First-principles data

Crystal	Space group	Functional	Result
Ta3VMo	C2/m	DFT-r2SCAN	Ta 5d PDOS per atom integrated over occupied states 4.0; DOS-weighted average of E − EF over occupied Ta 5d states -1.99 eV; V 3d PDOS per atom integrated over occupied states 3.9; DOS-weighted average of E − EF over occupied V 3d states -1.38 eV; Mo 4d PDOS per atom integrated over occupied states 5.4; DOS-weighted average of E − EF over occupied Mo 4d states -2.05 eV
V3Zn4	P21/m	DFT-r2SCAN	V 3d PDOS per atom integrated over occupied states 4.1; DOS-weighted average of E − EF over occupied V 3d states -1.73 eV; Zn 3d PDOS per atom integrated over occupied states 10; DOS-weighted average of E − EF over occupied Zn 3d states -7.62 eV
MnRuIrGe	F4̄3m	DFT-r2SCAN	Ge 4s PDOS per atom integrated over occupied states 1.3; DOS-weighted average of E − EF over occupied Ge 4s states -10.35 eV; Ge 4p PDOS per atom integrated over occupied states 2.9; DOS-weighted average of E − EF over occupied Ge 4p states -5.15 eV
SrFeIrO₆	P312	r2SCAN+U	Fe 3d PDOS per atom integrated over occupied states 5.6; DOS-weighted average of E − E_VBM over occupied Fe 3d states -5.83 eV; Ir 5d PDOS per atom integrated over occupied states 6.0; DOS-weighted average of E − E_VBM over occupied Ir 5d states -5.00 eV; O 2p PDOS per atom integrated over occupied states 4.9; DOS-weighted average of E − E_VBM over occupied O 2p states -3.06 eV
C18H20CuN6O8	P-1	r2SCAN+rVV10	Cu 3d PDOS per atom integrated over occupied states 9.2; DOS-weighted average of E − E_VBM over occupied Cu 3d states -2.20 eV; C 2p PDOS per atom integrated over occupied states 2.6; DOS-weighted average of E − E_VBM over occupied C 2p states -5.52 eV; O 2p PDOS per atom integrated over occupied states 4.9; DOS-weighted average of E − E_VBM over occupied O 2p states -4.06 eV
Zr₂PtAl₃	P6₃/mmc	DFT-r2SCAN	Zr 4d PDOS per atom integrated over occupied states 3.1; DOS-weighted average of E − EF over occupied Zr 4d states -1.67 eV; Pt 5d PDOS per atom integrated over occupied states 8.9; DOS-weighted average of E − EF over occupied Pt 5d states -4.09 eV; Al 3p PDOS per atom integrated over occupied states 2.3; DOS-weighted average of E − EF over occupied Al 3p states -3.41 eV
Cr2CoPt8	C2/m	DFT-r2SCAN	Cr 3d PDOS per atom integrated over occupied states 4.9; DOS-weighted average of E − EF over occupied Cr 3d states -2.25 eV; Co 3d PDOS per atom integrated over occupied states 7.5; DOS-weighted average of E − EF over occupied Co 3d states -2.83 eV; Pt 5d PDOS per atom integrated over occupied states 9.0; DOS-weighted average of E − EF over occupied Pt 5d states -3.64 eV
Sc₃IrIn₂	Cmmm	DFT-r2SCAN	In 5p PDOS per atom integrated over occupied states 2.5; DOS-weighted average of E − EF over occupied In 5p states -2.81 eV
MnFe3(PO4)4	Pmn21	r2SCAN+U	Mn 3d PDOS per atom integrated over occupied states 4.9; DOS-weighted average of E − E_VBM over occupied Mn 3d states -3.30 eV; Fe 3d PDOS per atom integrated over occupied states 5.6; DOS-weighted average of E − E_VBM over occupied Fe 3d states -5.93 eV; P 3p PDOS per atom integrated over occupied states 1.0; DOS-weighted average of E − E_VBM over occupied P 3p states -5.36 eV
TiTa₅Fe₆	Immm	DFT-r2SCAN	Ti 3d PDOS per atom integrated over occupied states 2.9; DOS-weighted average of E − EF over occupied Ti 3d states -2.14 eV; Ta 5d PDOS per atom integrated over occupied states 4.0; DOS-weighted average of E − EF over occupied Ta 5d states -2.82 eV; Fe 3d PDOS per atom integrated over occupied states 6.9; DOS-weighted average of E − EF over occupied Fe 3d states -2.14 eV
BaSb₂Cl₁₂	P1	r2SCAN+rVV10	Ba 5p PDOS per atom integrated over occupied states 6.0; DOS-weighted average of E − E_VBM over occupied Ba 5p states -11.53 eV; Sb 5s PDOS per atom integrated over occupied states 1.3; DOS-weighted average of E − E_VBM over occupied Sb 5s states -10.41 eV; Sb 5p PDOS per atom integrated over occupied states 2.2; Cl 3p PDOS per atom integrated over occupied states 5.4
La3Pd2Ga3	P-62m	DFT-r2SCAN	La 5d PDOS per atom integrated over occupied states 2.1; DOS-weighted average of E − EF over occupied La 5d states -2.19 eV; La 4f PDOS per atom integrated over occupied states 0.2; DOS-weighted average of E − EF over occupied La 4f states -1.68 eV; Pd 4d PDOS per atom integrated over occupied states 9.2; DOS-weighted average of E − EF over occupied Pd 4d states -3.42 eV